Computed values

Crystal; Symmetry; Method; Result
PdAuNi2Sn8; I4/mmm; HSE06 hybrid DFT; "unit cell volume 525.6 Å³; number of atoms in the cell 24"
TiNa3Se3; No. 12; r2SCAN+rVV10; "unit cell volume (28 atoms) 707.8 Å³; volume per atom 25.28 Å³"
WHfSi; No. 156; DFT-LDA; "unit cell volume 50.94 Å³; number of formula units Z 1; volume per atom 16.98 Å³"
Tl3K3As2; No. 65; r2SCAN meta-GGA; "conventional cell volume 566.6 Å³; number of formula units Z 2"
wurtzite zinc sulfide; No. 186; GGA-PBE; volume of the unit cell (Z = 2) 80.81 Å³
mercury indium selenide; No. 82; PET-OMAD-S (machine-learned potential); "cell volume V 395.2 Å³; number of atoms in the cell 14; volume per atom 28.23 Å³"
Ga3In2As3P2; No. 160; PET-OMat-S (machine-learned potential); "unit cell volume (hexagonal axes, 30 atoms) 746.7 Å³; volume per atom 24.89 Å³"
Al6Ba3Ge2O16; No. 1; r2SCAN meta-GGA; cell volume (27 atoms) 420.7 Å³
SnZrS3Te; No. 156; SCAN+rVV10; "volume of the unit cell (Z = 1) 152.1 Å³; volume per atom 25.35 Å³"
Ag2KPS4; No. 121; GGA-PBEsol; "unit cell volume (16 atoms) 350.2 Å³; volume per atom 21.89 Å³"
NaBiTi2O6; Pmm2; r2SCAN meta-GGA; "volume of the conventional unit cell 124.4 Å³; number of formula units Z 1"
In3ZnSc3Si2; No. 189; PET-OMAD-S (machine-learned potential); "unit cell volume 172.5 Å³; number of atoms in the cell 9"
Ga5PtRu4; No. 123; SG4; unit cell volume (10 atoms) 136.0 Å³
CoBaSe2; No. 129; r2SCAN meta-GGA; "unit cell volume 204.2 Å³; number of formula units Z 2"
CsNa2F3; Immm; SevenNet-l3i5 (machine-learned potential); conventional cell volume (12 atoms) 220.0 Å³
Na2Cs4Se3; No. 12; GGA-PBE; "conventional cell volume (18 atoms) 784.4 Å³; volume per atom 43.58 Å³"
SnHgSe2; No. 166; r2SCAN+rVV10; cell volume V (hexagonal axes, Z = 3) 332.3 Å³
Ga2MgLiGe2; No. 156; AM05; "volume of the unit cell 109.4 Å³; number of atoms in the cell 6"
Ni2MgEr2; No. 127; r2SCAN meta-GGA; "cell volume V 193.2 Å³; number of atoms in the cell 10"
Mn2NF; No. 65; r2SCAN meta-GGA; "cell volume V 1931 Å³; number of atoms in the cell 160"
ZrGeSi4N8; No. 6; MACE-MPA-0+D3(BJ) (machine-learned potential); "conventional cell volume 163.2 Å³; number of atoms in the cell 14"
Sn4Co4Ba3; No. 217; GGA-PBE; "cell volume 528.4 Å³; number of formula units Z 2; volume per atom 24.02 Å³"
magnesium thioaluminate; No. 82; r2SCAN+rVV10; "unit cell volume 305.2 Å³; number of atoms in the cell 14; volume per atom 21.80 Å³"
Pt2MgYSi2; No. 164; r2SCAN meta-GGA; cell volume (6 atoms) 104.8 Å³